formula & symmetry & functional & result \\
\hline
NiFe$_{2}$H & P$\bar{3}$m1 & r2SCAN meta-GGA & unit-cell volume 36.20 Å³; number of formula units Z 1; volume per atom 9.050 Å³ \\
NbKSe$_{2}$ & P6$_{3}$/mmc & DFT (PBE) & unit-cell volume (Z = 2) 185.8 Å³ \\
Zr$_{2}$HfN$_{3}$ & C2/m & SevenNet-0 (machine-learned potential) & unit-cell volume (24 atoms) 290.4 Å³ \\
L21 GaHfNi$_{2}$ & - & OFR2 & unit-cell volume (Z = 4) 216.2 Å³ \\
beta-Cu$_{3}$Ti & - & DFT-LDA & unit-cell volume (Z = 2) 96.46 Å³ \\
Pt$_{9}$FeMg$_{2}$ & P4/mmm & r2SCAN meta-GGA & unit-cell volume 179.8 Å³; number of formula units Z 1 \\
Nb$_{3}$Ta$_{2}$HfN$_{6}$ & Pm & SevenNet-l3i5 (machine-learned potential) & unit-cell volume 132.1 Å³; number of atoms in the cell 12 \\
BeCl2 & P3121 & SevenNet-l3i5 (machine-learned potential) & unit-cell volume (Z = 3) 195.6 Å³ \\
NiPdSi$_{4}$ & R$\bar{3}$m & DFT (PBEsol) & unit-cell volume (hexagonal axes) 260.5 Å³; number of atoms in the cell 18; volume per atom 14.47 Å³ \\
RhO$_{2}$H & R3m & r2SCAN meta-GGA & unit-cell volume (hexagonal axes) 111.5 Å³; number of formula units Z 3; volume per atom 9.290 Å³ \\
ZnSc$_{3}$Mg & Cmcm & DFT (PBEsol) & unit-cell volume 416.3 Å³; number of formula units Z 4 \\
Nb$_{3}$Zr & Cmmm & DFT (PBE) & unit-cell volume 153.5 Å³; number of atoms in the cell 8 \\